Calculations on the Mössbauer hyperfine parameters of 121Sb in Bi2Ti8Sb (#12) with DFT-r2SCAN yield a Sb Mössbauer shift δ (w.r.t. InSb) of 2.69 mm/s, a Sb quadrupole interaction eQV_zz of 2.86 mm/s, a Sb-site Vzz of 6.52 ×10²¹ V/m² and a Sb quadrupolar asymmetry parameter ηQ of 0.97.

Calculations on the Mössbauer hyperfine parameters of 121Sb in Cu2Rh5La2Sb (#127) with DFT-r2SCAN yield a Sb Mössbauer shift δ (w.r.t. InSb) of 1.89 mm/s, a Sb quadrupole interaction eQV_zz of -2.34 mm/s, a Sb-site Vzz of 5.34 ×10²¹ V/m² and a Sb quadrupolar asymmetry parameter ηQ of 0.00.

With r2SCAN+rVV10, we obtain for the 121Sb Mössbauer spectrum of La4SbTe3 (I4/mmm) a Sb Mössbauer shift δ (w.r.t. InSb) of 1.20 mm/s, a Sb quadrupole interaction eQV_zz of 1.05 mm/s, a Sb-site Vzz of -2.40 ×10²¹ V/m² and a Sb quadrupolar asymmetry parameter ηQ of 0.00.

Calculations on the Mössbauer hyperfine parameters of 121Sb in Ca5Sb2Te2 (#64) with r2SCAN+rVV10 yield a Sb Mössbauer shift δ (w.r.t. InSb) of 1.57 mm/s, a Sb quadrupole interaction eQV_zz of 1.88 mm/s, a Sb-site Vzz of -4.28 ×10²¹ V/m² and a Sb quadrupolar asymmetry parameter ηQ of 0.36.

Calculations on the Mössbauer hyperfine parameters of 121Sb in SbNSe (#14) with r2SCAN+rVV10 yield a Sb Mössbauer shift δ (w.r.t. InSb) of -3.74 mm/s, a Sb quadrupole interaction eQV_zz of 11.94 mm/s, a Sb-site Vzz of -27.2 ×10²¹ V/m² and a Sb quadrupolar asymmetry parameter ηQ of 0.63.

Calculations on the Mössbauer hyperfine parameters of 121Sb in Y2GdSbO7 (#63) with DFT-r2SCAN yield a Sb Mössbauer shift δ (w.r.t. InSb) of 8.13 mm/s, a Sb quadrupole interaction eQV_zz of -5.90 mm/s, a Sb-site Vzz of 13.5 ×10²¹ V/m² and a Sb quadrupolar asymmetry parameter ηQ of 0.29.

With DFT-r2SCAN, we obtain for the 121Sb Mössbauer spectrum of Zr10GeSb6 (P-31m) a Sb Mössbauer shift δ (w.r.t. InSb) of 1.99 mm/s, a Sb quadrupole interaction eQV_zz of -3.66 mm/s, a Sb-site Vzz of 8.35 ×10²¹ V/m² and a Sb quadrupolar asymmetry parameter ηQ of 0.80.

With DFT-r2SCAN, we obtain for the Mössbauer hyperfine parameters of 121Sb in Cu3Y3Sb4 (#220) a Sb Mössbauer shift δ (w.r.t. InSb) of 1.21 mm/s, a Sb quadrupole interaction eQV_zz of 7.29 mm/s, a Sb-site Vzz of -16.6 ×10²¹ V/m² and a Sb quadrupolar asymmetry parameter ηQ of 0.00.